At the PBEsol level, Cu5Zn2Ga [I4/mmm, No. 139] shows a cell volume V (16 atoms) of 195.1 Å³.

According to r²SCAN+U, CaMnCl6 [R3] has a cell volume V (hexagonal axes) of 647.0 Å³ and a number of formula units Z of 3.

At the PBEsol level, ScCdInO4 [R3m, No. 160] shows a cell volume V (hexagonal axes, 21 atoms) of 288.0 Å³.

According to r2SCAN, Mo2CH [R-3m, No. 166] has a cell volume V (hexagonal axes, 12 atoms) of 113.6 Å³.

At the PET-OMat-S (machine-learned potential) level, AlMoCo4 [F-43m, No. 216] shows a cell volume V (24 atoms) of 282.9 Å³.

According to r²SCAN+rVV10, NiCu2GeP4 [P1, No. 1] has a cell volume V (Z = 10) of 1240 Å³.

At the r2SCAN level, CaVO3F [P4/nmm, No. 129] shows a cell volume V (Z = 2) of 147.6 Å³.

According to Stillinger-Weber (force field), CdZn4S3Te2 [R3m, No. 160] has a cell volume V (hexagonal axes) of 726.9 Å³ and a number of formula units Z of 3.

According to SevenNet-l3i5 (machine-learned potential), NaBiO2 [C2/c, No. 15] has a cell volume V (16 atoms) of 255.7 Å³.

According to LAK, K6OTe2 [Fm-3m, No. 225] has a cell volume V of 1224 Å³ and a number of atoms in the cell of 36.

According to PBEsol, RuRhCo2Ni [Cm, No. 8] has a cell volume V of 115.7 Å³, a number of atoms in the cell of 10 and a volume per atom of 11.57 Å³.

At the r2SCAN level, ZrTiNb8 [R3m, No. 160] shows a cell volume V (hexagonal axes) of 550.8 Å³ and a number of formula units Z of 3.

According to r2SCAN, Ca3LaH9 [P3m1] has a cell volume V of 500.4 Å³ and a number of atoms in the cell of 39.

According to r²SCAN+U, TlHgPuCl6 [P-31c] has a cell volume V of 592.2 Å³ and a number of formula units Z of 2.

According to LDA, PtLi3 [Pmmm, No. 47] has a cell volume V of 55.32 Å³, a number of formula units Z of 1 and a volume per atom of 13.83 Å³.

According to r2SCAN, Cs3Bi7Se12 [Cm, No. 8] has a cell volume V (44 atoms) of 1490 Å³ and a volume per atom of 33.86 Å³.